crystal, symmetry, theory, DOS(EF) [per eV per atom]
triclinic In3Mg8, "P-1, No. 2", r2SCAN meta-GGA, 0.33
hexagonal Bi2GaZr3Hf3, "P-62m, No. 189", r2SCAN meta-GGA, 0.30
hexagonal AlIr3Hf2, "P6_3/mmc, No. 194", r2SCAN meta-GGA, 0.66
monoclinic Ga2AgLa2, "C2/m, No. 12", r2SCAN meta-GGA, 0.69
tetragonal Bi4Au2Ba, "P4_2/mnm, No. 136", r2SCAN+rVV10, 0.47
tetragonal AgPd6Cr, "P4/mmm, No. 123", r2SCAN meta-GGA, 1.20
orthorhombic Ga3CaSr, "Cmcm, No. 63", r2SCAN meta-GGA, 0.47
orthorhombic Ga2In6Mg, "Immm, No. 71", r2SCAN meta-GGA, 0.37
trigonal CdBa3Te2O9, "P-3m1, No. 164", r2SCAN meta-GGA, 0.013
tetragonal AuCuSrSi2, "I-4m2, No. 119", r2SCAN meta-GGA, 0.30
tetragonal Ag2Ti, "P4/nmm, No. 129", r2SCAN meta-GGA, 0.53
Y2Fe5Ni3B2, P6mm, r2SCAN meta-GGA, 0.39
rhombohedral Al12Ni6Sr, "R-3m, No. 166", r2SCAN meta-GGA, 0.29
hexagonal scandium arsenide, "P6_3/mmc, No. 194", r2SCAN meta-GGA, 0.12
V4C3, Cmmm, r2SCAN meta-GGA, 0.61
tetragonal Sn2PtRhBa, "P4/nmm, No. 129", r2SCAN meta-GGA, 0.62
tetragonal AlIr2TaY, "I-4m2, No. 119", r2SCAN meta-GGA, 1.03
tetragonal Pd5ScTe, "P4/mmm, No. 123", r2SCAN meta-GGA, 0.47
monoclinic GaZn4Au2, "C2/m, No. 12", r2SCAN meta-GGA, 0.24
hexagonal Zn4PdHf, "P6/mmm, No. 191", r2SCAN meta-GGA, 0.26
monoclinic Pd3Rb2P2, "C2, No. 5", r2SCAN+rVV10, 0.42
orthorhombic CoCaB4, "Pbam, No. 55", r2SCAN meta-GGA, 0.13
InTe, P4/m, r2SCAN+rVV10, 0.26
monoclinic LaK3F7, "Cm, No. 8", r2SCAN meta-GGA, 0.15
monoclinic In2Au3Ba2, "C2/m, No. 12", r2SCAN meta-GGA, 0.43
CsCl-type CoTi, -, r2SCAN meta-GGA, 0.58
triclinic MgCr7S12O48, "P1, No. 1", r2SCAN+U, 0.22
rhombohedral Ti3CrSe8, "R-3m, No. 166", r2SCAN+rVV10, 0.32
tetragonal Sn2Sb, "I4/mmm, No. 139", r2SCAN+rVV10, 0.46
monoclinic Sn5Au3Ba2, "C2/c, No. 15", r2SCAN meta-GGA, 0.26
ScCr2S4, Imma, r2SCAN meta-GGA, 0.36
orthorhombic Al3Au5La2, "Ibam, No. 72", r2SCAN meta-GGA, 0.55